* SrDy2O4 (strontium dysprosium oxide) (Pnma): r²SCAN0 unit cell volume 403.8 Å³, number of formula units Z 4, volume per atom 14.42 Å³
* Pb2Cd2SeTe3 (I4/mmm): r2SCAN meta-GGA unit cell volume (16 atoms) 484.6 Å³
* LiPdS (P4/nmm): r2SCAN meta-GGA unit cell volume 93.60 Å³, number of atoms in the cell 6, volume per atom 15.60 Å³
* Sb2InP3 (P-6m2): MACE-MPA-0 (machine-learned potential) unit cell volume (Z = 1) 165.6 Å³, volume per atom 27.60 Å³
* KLaTi2O6 (potassium lanthanum titanium oxide) (I-42m): GGA-PBEsol unit cell volume (20 atoms) 234.1 Å³, volume per atom 11.70 Å³
* SrAl2(SeO3)4 (P-1): r2SCAN meta-GGA unit cell volume 504.6 Å³, number of atoms in the cell 38
* Ag2PdO3 (silver palladium oxide) (R32): r2SCAN meta-GGA unit cell volume (hexagonal axes) 962.6 Å³, number of formula units Z 12
* MnTaN2 (manganese tantalum nitride) (Cm): r2SCAN meta-GGA unit cell volume 82.72 Å³, number of formula units Z 2
* VCd2Ge (vanadium cadmium germanide) (P4/mmm): SevenNet-l3i5 (machine-learned potential) unit cell volume (Z = 1) 73.90 Å³
* KNaCu2Se2 (potassium sodium copper selenide) (P-3m1): r2SCAN meta-GGA unit cell volume 131.4 Å³, number of atoms in the cell 6
* Al2MnCu (P4/mmm): GGA-PBE unit cell volume (Z = 1) 52.89 Å³, volume per atom 13.22 Å³
* NbVN2 (niobium vanadium nitride) (Cm): GGA-PBEsol unit cell volume 306.2 Å³, number of formula units Z 8
* In2Al2PAs3 (Cm): GGA-PBEsol unit cell volume 394.0 Å³, number of atoms in the cell 16
* Zr2Ni6Ga (P-3m1): r2SCAN meta-GGA unit cell volume 119.6 Å³, number of atoms in the cell 9, volume per atom 13.29 Å³
* ordered Mg0.5Hg0.5Te (Fdd2): MS2 unit cell volume 1087 Å³, number of atoms in the cell 32
* Cd2BiAsS6 (P312): PET-MAD-S 1.6 (machine-learned potential) unit cell volume 251.6 Å³, number of atoms in the cell 10